## Ga1 Ir1 Ni2 (P4/mmm)
DFT-r2SCAN results
saturation magnetization: 0.25 T
DOS spin polarization at EF: -19 %